Computed values

[r2SCAN+rVV10] Mo(110) deposited on InPO4(011) (remark: this method failed a lab check: work of separation): separation work = 2.35 J/m²
[r2SCAN+rVV10] I4/mmm MoSi2(110) on Cmcm ZrGe2(010): separation work = 3.25 J/m², shortest nearest-neighbour distance across the interface = 2.60 Å, contact potential difference Φ(MoSi2) − Φ(ZrGe2) = 0.48 eV
[r2SCAN+rVV10] TiAl(101)/ZrO2(001) (baddeleyite type) (remark: this method failed a lab check: a work of adhesion's change between two substrates): ideal work of separation (W_sep) = 2.05 J/m², metal–substrate work of adhesion Wa (not exceeding 2σ_metal) = 2.05 J/m², angle of contact = 89.9 deg
[r2SCAN+rVV10] Cmcm V2B3(010) on Pm-3n V3Sn(100): separation work = 4.71 J/m², shortest nearest-neighbour distance across the interface = 2.21 Å, contact potential difference Φ(V2B3) − Φ(V3Sn) = 0.13 eV
[r2SCAN+rVV10] KCl(100) deposited on Si(100): separation work = 0.326 J/m², shortest nearest-neighbour distance across the interface = 2.27 Å, dipole-induced potential shift at the interface = -1.72 eV
[r2SCAN+rVV10] Sb2Te(0001) deposited on AlSb(110) (remark: this method failed a lab check: work of separation): separation work = 0.259 J/m²
[r2SCAN+rVV10] Na2O(111) deposited on Lu2Si2O7(110): separation work = 1.08 J/m², shortest nearest-neighbour distance across the interface = 2.16 Å, dipole-induced potential shift at the interface = -3.31 eV
[r2SCAN+rVV10] Pb(001)/Ta-ended ε-Fe2N-structured Ta2N(10−11): ideal work of separation (W_sep) = 2.60 J/m², metal–substrate work of adhesion Wa (not exceeding 2σ_metal) = 0.933 J/m², angle of contact = 0 deg, interface spacing = 1.54 Å
[r2SCAN+rVV10] Ga2AsP(100) [zincblende (110)] deposited on CuGaS2(101): separation work = 0.770 J/m², shortest nearest-neighbour distance across the interface = 2.15 Å, dipole-induced potential shift at the interface = -0.347 eV
[r2SCAN+rVV10] Cu3Au(111) on Ga2O3(100) (β-gallia structure) (remark: this method failed a lab check: a work of adhesion's change between two substrates): ideal work of separation (W_sep) = 0.690 J/m², metal–substrate work of adhesion Wa (not exceeding 2σ_metal) = 0.694 J/m², angle of contact = 125 deg
[r2SCAN+rVV10] TiAl(110) deposited on RbTmO2(0001) (remark: this method failed a lab check: work of separation): separation work = 0.32 J/m²
[r2SCAN+rVV10] SrMg2As2(10-11) deposited on SrHBr(001): separation work = 0.388 J/m², shortest nearest-neighbour distance across the interface = 2.75 Å, dipole-induced potential shift at the interface = 0.215 eV
[r2SCAN+rVV10] TlBiS2(10-11) deposited on Rb2HgO2(101): separation work = 0.598 J/m², shortest nearest-neighbour distance across the interface = 2.37 Å, dipole-induced potential shift at the interface = 2.58 eV
[r2SCAN+rVV10] PbF2(111) deposited on InP(111)A, fit 3: separation work = 0.750 J/m², shortest nearest-neighbour distance across the interface = 2.27 Å, dipole-induced potential shift at the interface = -0.394 eV
[r2SCAN+rVV10] Fm-3m Ir(100) on Amm2 KNbO3(010) (remark: this method failed a lab check: work of separation): separation work = 1.33 J/m²
[r2SCAN+rVV10] Sb2Te(0001) deposited on InGaO3(0001) (remark: this method failed a lab check: work of separation): separation work = 0.33 J/m²
[r2SCAN+rVV10] Y4C5(100) deposited on Ca(110): separation work = 1.59 J/m², shortest nearest-neighbour distance across the interface = 2.49 Å, contact potential difference Φ(Y4C5) − Φ(Ca) = 0.537 eV
[r2SCAN+rVV10] YbIn(100) deposited on BeTe(100) (remark: this method failed a lab check: work of separation): separation work = 1.45 J/m²
[r2SCAN+rVV10] SrNb2O6(010) deposited on PbTe(110): separation work = 0.51 J/m², shortest nearest-neighbour distance across the interface = 2.63 Å, dipole-induced potential shift at the interface = -0.51 eV
[r2SCAN+rVV10] ZnSiO3(100) deposited on HfS3(001): separation work = 0.484 J/m², shortest nearest-neighbour distance across the interface = 2.47 Å, dipole-induced potential shift at the interface = 1.04 eV
[r2SCAN+rVV10] P-6m2 WN(10-12) on P63/mmc CuAlO2(10-10) (remark: this method failed a lab check: work of separation): separation work = 2.45 J/m²
[r2SCAN+rVV10] Fm-3m Al(110) on I-42d AgInTe2(110) (remark: this method failed a lab check: work of separation): separation work = 0.851 J/m²
[r2SCAN+rVV10] Nb3Se4(10-10) deposited on polar orthorhombic ZrO2(100) (remark: this method failed a lab check: work of separation): separation work = 1.13 J/m²
[r2SCAN+rVV10] I41/a CaWO4(001) on I4/mmm BaO2(001): separation work = 0.649 J/m², shortest nearest-neighbour distance across the interface = 2.72 Å, dipole-induced potential shift at the interface = 0.601 eV